Computed values

| formula | space group | method | remark | result |
|---|---|---|---|---|
| CaTcCl6 | C2/m | r²SCAN+rVV10 | - | total spin moment 0.00 μB per formula unit |
| CsZnInSe3 | Cmcm, #63 | r²SCAN+rVV10 | - | net moment per formula unit 0.00 μB |
| PbHg2Se2 | C2/m, #12 | r²SCAN+rVV10 | - | magnetic moment per formula unit 0.00 μB |
| CsCl-type barium telluride | - | r²SCAN+rVV10 | - | net moment per formula unit 0.00 μB |
| Fe7Co5Pt2 | Cmmm, #65 | optB88-vdW | another spin order may be lower | total spin moment per formula unit 28.65 μB |
| samarium gallium garnet (Sm3Ga5O12) | Ia-3d, #230 | DFT-HSE06 | 4f moments left out | magnetic moment per formula unit 0.00 μB |
| CsNdTe2 | R-3m | r²SCAN+rVV10 | 4f moments left out | magnetic moment 0.00 μB/formula unit |
| AlInMnNi | P4/mmm | DFT-r2SCAN | another spin order may be lower | total magnetic moment per formula unit 3.17 μB |
| Ba2CdGa7 | P-4m2, #115 | DFT-r2SCAN | - | total magnetic moment 0.00 μB/formula unit |
| Ge5Si3O16 | Cmmm, #65 | HSEsol | - | total magnetic moment per formula unit 0.00 μB |
| CrAu2 | I4/mmm, #139 | WC | - | total magnetic moment per formula unit 0.00 μB |
| Ni3BiN | P4/nmm, #129 | r²SCAN+rVV10 | the magnetic order is undecided | net magnetic moment 0.1 μB per formula unit |
| KH3ClF3 | R3, #146 | r²SCAN+rVV10 | - | total magnetic moment 0.00 μB per formula unit |
| Zr3Nb3O | Fd-3m, #227 | DFT-r2SCAN | - | magnetic moment 0.00 μB/formula unit |
| Ti4SiC3 | P63/mmc, #194 | DFT-PBE | - | total magnetic moment 0.00 μB per formula unit |
| rhombohedral La2Co7 | - | DFT-PBE | - | total magnetic moment 8.29 μB/formula unit |
| RbRu2F6 | R-3m, #166 | DFT-r2SCAN | - | total magnetic moment 1.00 μB/formula unit |
| Y6OsCdZn | Immm, #71 | DFT-r2SCAN | - | magnetic moment 0.57 μB per formula unit |
| Fe2Pd | I4/mmm, #139 | PW91 | - | total magnetic moment 5.71 μB per formula unit |
| CeCoPa2O8 | P2/m, #10 | r²SCAN+U | - | net magnetic moment 0.00 μB per formula unit |
| RbReO3Cl | P21/m, #11 | DFT-PBEsol | doubtful: it relaxed to a cell whose proportions differ from the given one's by over 8% | total spin moment per formula unit 0.13 μB |
| ReCoAu2Al3 | Cmcm, #63 | DFT-r2SCAN | - | total magnetic moment 0.00 μB/formula unit |
| HfTiMo2W2O18 | I4mm, #107 | DFT-r2SCAN | doubtful: two programs disagree under PBEsol; another spin order may be lower | net moment per formula unit 4.00 μB |
| magnesium nitride (Mg3N2) | I4/mmm, #139 | DFT-r2SCAN | - | total magnetic moment 0.00 μB per formula unit |